Simulation summary

DFT (r2SCAN) predicts that KNi2In9 (space group #191) has a formation energy per atom of -0.2 eV per atom.

DFT (PBEsol) predicts that GaY2ScN4 (space group Cm) (remark: without LO-TO splitting) has a highest phonon wavenumber at q = 0 (without LO–TO splitting) of 602 cm^-1.

DFT (r2SCAN) gives amorphous Ge15Se68Te17 (remark: a learned potential made the glass) a static dielectric constant ε_0 of 11.581.

DFT (r2SCAN) gives delafossite CuAlO2 (space group #166) a cell length a of 2.843 Å, a lattice constant c of 16.97 Å, a mass density of 5.137 g/cc, a mean nearest-neighbor separation of 1.875 Å and an average distance between Al and its 6 nearest neighbours of 1.903 Å. Measurements on CuAlO2 (R-3m) find a = 2.858, c = 16.958 Å (delafossite) and a density of 5.06 g/cm³ (delafossite).

r2SCAN+rVV10 gives Sr2P2Se6 (space group #14) (for T = 300 K) a phonon frequency below which 50% of the heat is carried of 30 cm^-1 and a phonon frequency below which 90% of the heat is carried of 82 cm^-1.

r2SCAN+rVV10 predicts that Nd2B6O10(OH)4·H2O (space group #15) (remark: 4f levels left out) has a theoretical bandgap energy of 6.1 eV.

r2SCAN+U and PBEsol+U gives PdCrSbO6 (space group #102) a wavenumber of the highest-lying longitudinal polar phonon of 756 cm^-1.

r2SCAN+rVV10 gives Cs2MgZnP2 (space group Ibam) a P-site V_zz of -2.30 ×10²¹ V/m² and an asymmetry parameter of the electric field gradient at P of 0.49.

r2SCAN+rVV10 with HSE06 band edges gives Zr vacancy in Zr3Sn2Se8 (space group C2/m) (site 2a at 0 0 0) (remark: further charges may be stable) an ε(0/1+) − E_v of 0.01 eV, an E_c − ε(0/1+) of 0.89 eV, an ε(2−/0) − E_v of 0.07 eV, an E_c − ε(2−/0) of 0.82 eV, an ε(4−/2−) − E_v of 0.07 eV and an E_c − ε(4−/2−) of 0.82 eV.

r2SCAN with spin–orbit coupling predicts that C8F8 (space group I41/a) has a valence-band spin-splitting energy of 0.00 meV, an α (VB spin splitting) of 0.00 eV Å, a SOC-induced conduction-band spin splitting of 0.00 meV and a conduction band spin splitting parameter α_c of 0.00 eV Å.

DFT (r2SCAN) gives Y2(CO3)3 (space group #199) (remark: signs depend on the cell's orientation) a r41 (ionic) of -0.03 pm/V.

r2SCAN+U gives 8H-BaMnO3 a one-dimensional rms displacement of Ba atoms at 0 K of 0.037 Å, a one-dimensional rms displacement of Mn atoms at 0 K of 0.035 Å and a one-dimensional rms displacement of O atoms at 0 K of 0.056 Å.

PET-MAD-S 1.6 (machine-learned potential) predicts that MgHg2SSe2 (space group Cmc21) has a cell volume per atom of 27 A^3/atom.

r2SCAN with HSE06 band edges predicts that interstitial Cu in hexagonal diamond Si (space group P63/mmc) (in the growth that favours it most) has a ΔH_f (E_F = E_VBM + E_g/2) of 1.71 eV.

HSE06 with spin–orbit coupling predicts that n-type carriers in Ag2CdSiSe4 (space group #121) has a 300 K Seebeck coefficient when doped to 1e+18 carriers per cubic centimeter of -250 uV/K, a 300 K Seebeck coefficient when doped to 1e+19 carriers per cubic centimeter of -91 uV/K and a 300 K Seebeck coefficient when doped to 1e+20 carriers per cubic centimeter of -25 uV/K.

HSE06 with spin–orbit coupling predicts that n-type carriers in Zn2SeS (space group #160) has a (PF/τ)_max (300 K) of 1.7 ×10¹⁰ W/(m K² s), a (PF/τ)_max (600 K) of 4.6 ×10¹⁰ W/(m K² s) and a (PF/τ)_max (900 K) of 8.2 ×10¹⁰ W/(m K² s).

r2SCAN with spin–orbit coupling gives CdSiAsP (space group #9) an intrinsic Seebeck coefficient at 900 K of -221 uV/K.

hybrid DFT (HSE06) gives La2CSe (space group #166) a theoretical bandgap energy of 0.3 eV.

DFT (r2SCAN) predicts that Rh4GeSi3 (space group #6) has a stiffness coefficient c11 of 413 GPa, a stiffness coefficient c12 of 129 GPa, a stiffness coefficient c13 of 148 GPa, a stiffness coefficient c22 of 217 GPa, a stiffness coefficient c23 of 172 GPa and a stiffness coefficient c33 of 351 GPa.

isotropic Eliashberg theory in r2SCAN predicts that YAu2Si2 (space group #139) has a T_c (iso. Eliashberg, r2SCAN) of 0.2 K.

DFT (r2SCAN) gives Sc2Ni3Si (space group #194) a room-temperature resistivity of 25 μΩ cm.

r2SCAN with spin–orbit coupling gives LaAuOS (space group #4) a r2SCAN gap with SOC of 2.39 eV.

optPBE-vdW predicts that Ge substituting for As in Al5P3AsSb (space group R3m) (1 in 4) (remark: doubtful: the moment doesn't fit the electron count, so bands are partly filled on this k-mesh) has a total magnetization of the cell of 0.556 Bohr magnetons and a largest local spin magnetic moment μ_spin of 0.046 Bohr magnetons.

r2SCAN+U and HSE06 predicts that Sr2CrNbO6 (space group #12) has a vibrational frequency with the highest IR intensity of 322 cm^-1, an integrated intensity of the strongest infrared absorption band of 2060 km/mol, a total infrared intensity of 13526 km/mol and a wavenumber of the highest-lying longitudinal polar phonon of 788 cm^-1.

DFT (r2SCAN) gives LaYSc2 (space group Cmmm) a color coordinate L* of 82, an a* coordinate in CIELAB color space of 0.00, a colour coordinate b* of 2 and a metric chroma C*_ab of 2.

r2SCAN+rVV10 predicts that La2CoInBi (space group #123) has a color coordinate L* of 77, an a* coordinate in CIELAB color space of 1, a colour coordinate b* of 0.00 and a metric chroma C*_ab of 1.

hybrid DFT (HSE06) gives HfPtSi (space group #216) a theoretical smallest direct gap of 2.832 eV.

DFT (r2SCAN) gives Pt15CuZn4 (space group #123) an ε_2 at 0.5 eV excluding the intraband (Drude) term of 86, an ε_2 at 0.75 eV excluding the intraband (Drude) term of 49, an ε_2 at 1 eV excluding the intraband (Drude) term of 48, an ε_2 at 1.25 eV excluding the intraband (Drude) term of 39, an ε_2 at 1.5 eV excluding the intraband (Drude) term of 30 and an ε_2 at 2 eV excluding the intraband (Drude) term of 22.

HISS gives K2H2TeS (space group #8) a cell volume per atom of 26 A^3/atom.

r2SCAN with spin–orbit coupling gives Ba2PdH4 (space group #62) a Seebeck coefficient S_a of the undoped material at 900 K of -404 uV/K, an intrinsic b-axis thermopower at 900 K of -586 uV/K and a thermopower S (undoped, c direction, 900 K) of -507 uV/K.

r2SCAN with HSE06 band edges predicts that crystalline W3Pt on amorphous Al2O3 with 4.5 O/nm² between them (remark: a learned potential made the glass; doubtful) has a p-type Schottky barrier height of 3.817 eV.

r2SCAN with spin–orbit coupling gives mobile holes (h⁺) in Rb2ThF6 (space group #189) (remark: The holes are so heavy that they may hop rather than move in bands, which the calculation assumes) a 300 K Seebeck coefficient when doped to 1e+18 carriers per cubic centimeter of 786 uV/K, a 300 K Seebeck coefficient when doped to 1e+19 carriers per cubic centimeter of 588 uV/K, a 300 K Seebeck coefficient when doped to 1e+20 carriers per cubic centimeter of 390 uV/K and a 300 K Seebeck coefficient when doped to 1e+21 carriers per cubic centimeter of 192 uV/K.